{"formula": "AgCd2AlSe4", "sg": "I-42m", "case": "electrons", "xc": "HSE06+SOC", "(PF/τ)_max (300 K) [×10¹⁰ W/(m K² s)]": 1.5, "(PF/τ)_max (600 K) [×10¹⁰ W/(m K² s)]": 4.2, "(PF/τ)_max (900 K) [×10¹⁰ W/(m K² s)]": 7.5}
{"formula": "AuCl6CuK2", "sg": "I4/mmm", "case": "+0.5% biaxial strain in the (001) plane", "xc": "HSE06", "strain energy [meV/atom]": -0.005, "mean in-plane stress σ_∥ (positive = tensile) [GPa]": 0.185}
{"formula": "Br6CsI", "sg": "R-3m", "case": "on the lattice of CsICl6", "xc": "r2SCAN", "lowest zone-centre optic mode frequency (negative when imaginary) [1/cm]": -33.38, "direction-averaged optical dielectric constant": 7.811, "directionally averaged long-wavelength refractive index": 2.795}
{"formula": "B10Dy3Ni19", "sg": "C2/m", "xc": "r2SCAN", "Drude plasma frequency [eV]": 2.05, "rms band velocity at the Fermi level [×10⁵ m/s]": 1.77, "product of resistivity and mean free path [×10⁻¹⁶ Ω m²]": 22.6, "ħω_p,min [eV]": 1.86, "largest principal plasma frequency [eV]": 2.18, "best-axis ρλ [×10⁻¹⁶ Ω m²]": 20.2}
{"formula": "Cd3Se3TeZn", "sg": "Cm", "case": "+0.75% uniaxial strain along [100]", "xc": "HSE06", "lowest zone-centre optic mode frequency (negative when imaginary) [1/cm]": 33.38}
{"formula": "soda ash", "sg": "C2/m", "case": "electrons", "xc": "r2SCAN+SOC", "thermopower at 600 K for a doping level of 1e+18 cm⁻³ [μV/K]": -521, "thermopower at 600 K for a doping level of 1e+19 cm⁻³ [μV/K]": -324, "thermopower at 600 K for a doping level of 1e+20 cm⁻³ [μV/K]": -144}
{"formula": "HfSb4Sc3", "sg": "Cmmm", "xc": "r2SCAN+rVV10", "remark": "metallic, and in good metals electrons carry most of the heat", "Pugh's ductility index (B/G)": 1.71, "longitudinal wave velocity [km/s]": 4.61, "shear-wave speed c_s [km/s]": 2.64, "Debye sound velocity v_D [km/s]": 2.94, "Θ_D [K]": 300, "κ_min [W/(m·K)]": 0.65}
{"formula": "SbSe3Sn4", "sg": "I4/mmm", "xc": "r2SCAN+rVV10", "rigidity modulus [GPa]": 24.5, "Young's modulus (Y) [GPa]": 64.0, "Poisson's ratio ν": 0.31, "crystal density [g/cm3]": 6.36, "incompressibility K [GPa]": 55.4, "elastic anisotropy (universal index)": 2.0}